Compound & Space group & Case & Theory & Remark & Result & expt. \\
\hline
orthorhombic Cu2MgO3 & Pmmn & - & r2SCAN & - & highest magnetic moment on any atom 0.56 μ_B; spontaneous magnetization 0.00 T; magnetic energy difference ΔE = E_other − EFM (lowest-energy other order) -115 meV per magnetic atom & ordered moment 0.32 μB (for Cu) \\
Li2CoCrO4 & P2/m & - & HSE06 & - & maximum absolute site-projected moment within Cr spheres 2.43 μ_B & - \\
orthorhombic AcMgSb2 & Pbcm & - & optB86b-vdW & - & enthalpy of formation -0.81 eV atom⁻¹ & - \\
tetragonal ZrNiPt2 & I4/mmm & - & r2SCAN & - & bulk resistivity times mean free path along the axis where the product is largest 15.6 ×10⁻¹⁶ Ω m² & - \\
cubic Mn2CoSi & F-43m & using the Mn2RuSi cell parameters & OFR2 & doubtful & net magnetic moment μ 0.75 μB per atom & - \\
tetragonal Ca2EuCu2O4Cl2 & I4/mmm & - & r2SCAN+U & - & distance between the nearest copper and oxygen atoms 1.96 Å; distance between the nearest calcium and oxygen atoms 2.51 Å; distance between the nearest europium and oxygen atoms 2.53 Å; distance between the nearest copper and chlorine atoms 2.74 Å & - \\
hexagonal SrIr3Zn2 & P6/mmm & - & r2SCAN & - & average Bader volume of Sr 16.9 Å3; average Bader volume of Ir 21.3 Å3; average Bader volume of Zn 12.0 Å3 & - \\
Na2LiNpCl8 & P2/m & - & r2SCAN+rVV10 & - & calculated minimum vertical gap between the valence and conduction bands 0.60 eV; calculated energy gap including spin-orbit interaction 0.52 eV & - \\